{"compound": "C16H11MnN4O3", "space_group": "P-1, no. 2", "method": "r2SCAN+rVV10", "electrons per atom (filled shells, N 2p)": 3.2, "band centre from the valence band top (filled shells, N 2p) [eV]": -5.24, "electrons per atom (filled shells, H 1s)": 0.6, "band centre from the valence band top (filled shells, H 1s) [eV]": -6.95}
{"compound": "AgAu7In2Bi2", "space_group": "C2/m", "method": "DFT-r2SCAN", "electrons per atom (filled shells, In 5p)": 2.0, "band centre from the Fermi level (filled shells, In 5p) [eV]": -3.44, "electrons per atom (filled shells, Bi 6s)": 1.9, "band centre from the Fermi level (filled shells, Bi 6s) [eV]": -10.93, "electrons per atom (filled shells, Bi 6p)": 3.2, "band centre from the Fermi level (filled shells, Bi 6p) [eV]": -3.16}
{"compound": "CuMgSnS4", "space_group": "Imma, no. 74", "method": "DFT-r2SCAN", "electrons per atom (filled shells, Cu 3d)": 9.5, "band centre from the Fermi level (filled shells, Cu 3d) [eV]": -2.04, "electrons per atom (filled shells, Sn 5s)": 1.2, "band centre from the Fermi level (filled shells, Sn 5s) [eV]": -8.04, "electrons per atom (filled shells, Sn 5p)": 2.0, "electrons per atom (filled shells, S 3p)": 4.8}
{"compound": "MgMn2Pd5", "space_group": "I4/mmm, no. 139", "method": "DFT-r2SCAN", "electrons per atom (filled shells, Mn 3d)": 5.4, "band centre from the Fermi level (filled shells, Mn 3d) [eV]": -3.47, "electrons per atom (filled shells, Pd 4d)": 9.5, "band centre from the Fermi level (filled shells, Pd 4d) [eV]": -2.97}
{"compound": "MoRhPt6", "space_group": "C2/m", "method": "DFT-r2SCAN", "electrons per atom (filled shells, Mo 4d)": 5.0, "band centre from the Fermi level (filled shells, Mo 4d) [eV]": -3.53, "electrons per atom (filled shells, Rh 4d)": 8.3, "band centre from the Fermi level (filled shells, Rh 4d) [eV]": -2.50, "electrons per atom (filled shells, Pt 5d)": 8.9, "band centre from the Fermi level (filled shells, Pt 5d) [eV]": -3.81}
{"compound": "NaCrHfO4", "space_group": "Imma, no. 74", "method": "r2SCAN+U", "electrons per atom (filled shells, Cr 3d)": 4.1, "band centre from the valence band top (filled shells, Cr 3d) [eV]": -2.06, "electrons per atom (filled shells, Hf 5d)": 1.7, "band centre from the valence band top (filled shells, Hf 5d) [eV]": -4.12, "electrons per atom (filled shells, O 2p)": 5.0, "band centre from the valence band top (filled shells, O 2p) [eV]": -3.07}
{"compound": "TaPdGe", "space_group": "Pnma, no. 62", "method": "DFT-r2SCAN", "electrons per atom (filled shells, Ge 4p)": 3.0, "band centre from the Fermi level (filled shells, Ge 4p) [eV]": -4.26}
{"compound": "La2NiAl6Si4", "space_group": "R-3m, no. 166", "method": "DFT-r2SCAN", "electrons per atom (filled shells, Al 3p)": 2.0, "band centre from the Fermi level (filled shells, Al 3p) [eV]": -4.11, "electrons per atom (filled shells, Si 3p)": 3.1, "band centre from the Fermi level (filled shells, Si 3p) [eV]": -3.03}
{"compound": "Fr2RbYBr6", "space_group": "Fm-3m", "method": "r2SCAN+rVV10", "electrons per atom (filled shells, Rb 4p)": 6.0, "band centre from the valence band top (filled shells, Rb 4p) [eV]": -8.70, "electrons per atom (filled shells, Y 4d)": 1.7, "electrons per atom (filled shells, Br 4p)": 5.6, "band centre from the valence band top (filled shells, Br 4p) [eV]": -0.90}
{"compound": "Ba4SbAsI2", "space_group": "P2/m, no. 10", "method": "r2SCAN+rVV10", "electrons per atom (filled shells, As 4s)": 1.8, "band centre from the valence band top (filled shells, As 4s) [eV]": -8.51, "electrons per atom (filled shells, As 4p)": 5.0, "band centre from the valence band top (filled shells, As 4p) [eV]": -0.55, "electrons per atom (filled shells, I 5p)": 5.7, "band centre from the valence band top (filled shells, I 5p) [eV]": -3.76}
{"compound": "La4CoPt", "space_group": "C2/c, no. 15", "method": "DFT-r2SCAN", "electrons per atom (filled shells, Pt 5d)": 8.8, "band centre from the Fermi level (filled shells, Pt 5d) [eV]": -3.73}
{"compound": "ZrPdCuSi2", "space_group": "I-4m2, no. 119", "method": "DFT-r2SCAN", "electrons per atom (filled shells, Si 3p)": 3.1, "band centre from the Fermi level (filled shells, Si 3p) [eV]": -4.25}
{"compound": "La3PdGa10", "space_group": "Pmmm, no. 47", "method": "DFT-r2SCAN", "electrons per atom (filled shells, La 5d)": 2.1, "band centre from the Fermi level (filled shells, La 5d) [eV]": -2.19, "electrons per atom (filled shells, La 4f)": 0.1, "band centre from the Fermi level (filled shells, La 4f) [eV]": -1.57, "electrons per atom (filled shells, Pd 4d)": 9.2, "band centre from the Fermi level (filled shells, Pd 4d) [eV]": -4.09}
{"compound": "CeRh2P2", "space_group": "P4/nmm", "method": "DFT-r2SCAN", "electrons per atom (filled shells, Ce 5d)": 2.4, "band centre from the Fermi level (filled shells, Ce 5d) [eV]": -3.18, "electrons per atom (filled shells, Ce 4f)": 1.1, "band centre from the Fermi level (filled shells, Ce 4f) [eV]": -0.64, "electrons per atom (filled shells, Rh 4d)": 8.2, "band centre from the Fermi level (filled shells, Rh 4d) [eV]": -3.49}
{"compound": "TlYBeF6", "space_group": "P21/m, no. 11", "method": "DFT-r2SCAN", "electrons per atom (filled shells, F 2p)": 5.6, "band centre from the valence band top (filled shells, F 2p) [eV]": -2.70}
{"compound": "Ni3Si", "space_group": "Pmmn", "method": "DFT-r2SCAN", "electrons per atom (filled shells, Ni 3d)": 8.9, "band centre from the Fermi level (filled shells, Ni 3d) [eV]": -2.16, "electrons per atom (filled shells, Si 3p)": 3.1, "band centre from the Fermi level (filled shells, Si 3p) [eV]": -5.03}
{"compound": "Sr2CoRhO5", "space_group": "Cmc21, no. 36", "method": "r2SCAN+U", "electrons per atom (filled shells, Co 3d)": 6.9, "band centre from the valence band top (filled shells, Co 3d) [eV]": -5.26, "electrons per atom (filled shells, Rh 4d)": 7.3, "band centre from the valence band top (filled shells, Rh 4d) [eV]": -2.37, "electrons per atom (filled shells, O 2p)": 5.1, "band centre from the valence band top (filled shells, O 2p) [eV]": -3.40}
{"compound": "Sr2LuRhO6", "space_group": "P21/c", "method": "DFT-r2SCAN", "electrons per atom (filled shells, O 2p)": 5.0, "band centre from the Fermi level (filled shells, O 2p) [eV]": -2.90}
{"compound": "Ag2Ga2Sn", "space_group": "P4/mbm, no. 127", "method": "DFT-r2SCAN", "electrons per atom (filled shells, Ag 4d)": 9.7, "band centre from the Fermi level (filled shells, Ag 4d) [eV]": -5.35, "electrons per atom (filled shells, Ga 4s)": 1.5, "band centre from the Fermi level (filled shells, Ga 4s) [eV]": -5.63, "electrons per atom (filled shells, Ga 4p)": 2.1, "band centre from the Fermi level (filled shells, Ga 4p) [eV]": -3.84}
{"compound": "Cs4RbK3I8", "space_group": "R-3m", "method": "r2SCAN+rVV10", "electrons per atom (filled shells, I 5p)": 5.8, "band centre from the valence band top (filled shells, I 5p) [eV]": -0.44}
{"compound": "Ca3Y3MnSe8", "space_group": "R-3m, no. 166", "method": "r2SCAN+rVV10", "electrons per atom (filled shells, Y 4d)": 1.9, "electrons per atom (filled shells, Mn 3d)": 5.3, "band centre from the Fermi level (filled shells, Mn 3d) [eV]": -4.05, "electrons per atom (filled shells, Se 4p)": 5.0, "band centre from the Fermi level (filled shells, Se 4p) [eV]": -4.08}
{"compound": "C10H12I4N2Pb", "space_group": "P21/c, no. 14", "method": "r2SCAN+rVV10", "electrons per atom (filled shells, Pb 6p)": 1.6, "band centre from the valence band top (filled shells, Pb 6p) [eV]": -3.13, "electrons per atom (filled shells, C 2p)": 2.8, "band centre from the valence band top (filled shells, C 2p) [eV]": -5.40, "electrons per atom (filled shells, I 5p)": 5.5, "band centre from the valence band top (filled shells, I 5p) [eV]": -1.35}
{"compound": "Ba2Zn2Sb3", "space_group": "C2/m, no. 12", "method": "r2SCAN+rVV10", "electrons per atom (filled shells, Ba 5p)": 6.0, "band centre from the Fermi level (filled shells, Ba 5p) [eV]": -13.98, "electrons per atom (filled shells, Zn 3d)": 10, "band centre from the Fermi level (filled shells, Zn 3d) [eV]": -7.62, "electrons per atom (filled shells, Sb 5s)": 1.8, "band centre from the Fermi level (filled shells, Sb 5s) [eV]": -9.36}
{"compound": "Sc2NiP2", "space_group": "P63/mmc, no. 194", "method": "DFT-r2SCAN", "electrons per atom (filled shells, Sc 3d)": 1.8, "band centre from the Fermi level (filled shells, Sc 3d) [eV]": -2.74, "electrons per atom (filled shells, Ni 3d)": 8.9, "band centre from the Fermi level (filled shells, Ni 3d) [eV]": -2.11, "electrons per atom (filled shells, P 3p)": 4.1, "band centre from the Fermi level (filled shells, P 3p) [eV]": -3.55}